First-principles data

## hexagonal InSr₃O (P6₃/mmc)
r²SCAN+rVV10 results
N_4d(E_F) of Sr in states/(eV·Sr atom): 0.29
N_5s(E_F) of In in states/(eV·In atom): 0.013
N_5p(E_F) of In in states/(eV·In atom): 0.96
N_2p(E_F) of O in states/(eV·O atom): 0.025

## tetragonal Ga₂Zn₂Sr (I4/mmm)
DFT (r2SCAN) results
Zn quadrupolar coupling magnitude: 5.78 MHz
highest NQR transition frequency for Zn: 1.74 MHz
V_zz(Ga): 1.18 ×10²¹ V/m²
η_Q(Ga): 0.00
Ga quadrupolar coupling magnitude: 4.90 MHz
highest NQR transition frequency for Ga: 2.45 MHz

## HfSn on top of CdSe(0001)
r²SCAN with HSE06 band edges results
remark: this method failed its lab check
electron injection barrier: -0.40 eV
hole injection barrier: 1.82 eV

## monoclinic MoLiCsBr₆ (C2)
r²SCAN+U+rVV10 results
VB effective density of states at 300 K: 1.2e+20 cm^-3
energy offset ΔE to the next same-spin valence band: 0.09 eV
absolute energy difference between the majority- and minority-spin VBMs: 0.29 eV

## orthorhombic Ni₅Ca₂Si₄ (Fmmm)
DFT (r2SCAN) results
remark: metallic, and in good metals electrons carry most of the heat
Pugh's ratio B/G: 2.37
v_l: 6.03 km/s
speed of sound (transverse waves): 3.13 km/s
average speed of sound: 3.50 km/s
Debye temperature (Θ_D): 424 K
theoretical minimum κ_L: 1.1 W/(m·K)

## AlP(100) [F4̄3m] deposited on Cu₂ZnGeS₄(001) [I4̄2m]
r²SCAN+rVV10 with HSE06 band edges results
valence band offset (AlP relative to Cu₂ZnGeS₄): 0.91 eV
conduction band offset (AlP relative to Cu₂ZnGeS₄): 1.51 eV

## Ir, (0001)-oriented film, around 13 angstroms thick, outermost iridium swapped out for platinum
DFT-PBEsol results
average nearest-neighbour interatomic distance: 2.674 Å
distance between the outermost atomic planes: 11.09 Å
d_NN between a substituted site and the rest of the film: 2.763 Å

## NbRhGe (F-43m)
DFT (r2SCAN) results
maximum squared thickness-shear coupling factor: 0.1 %
maximum e_31,f: 0.13 C/m²
(e_31,f²/ε)_max: 0.06 GPa

## monoclinic TiBi₂O₅ (C2/c)
DFT (r2SCAN) results
electron effective mass along an axis tilted 6 degrees from [101̄]: 0.80 mₑ
electron effective mass along an axis tilted 15 degrees from [101]: 1.2 mₑ
electron effective mass along the b axis: 1.5 mₑ

## rhombohedral RhCuF₆ (R3̄)
hybrid DFT (HSE06) results
high-frequency dielectric constant: 9.22
index of refraction: 3.04
optical birefringence: 0.354
electronic zero-frequency reflectivity R(0): 0.254
α_el: 16.0 Å³ per formula unit

## cubic AgZnSrBa (F4̄3m)
DFT-PBEsol results
Θ_D (elastic): 179.4 K

## tetragonal AlPt₇Si₂ (I4/mmm)
DFT (r2SCAN) results
V/N: 15.2 A^3/atom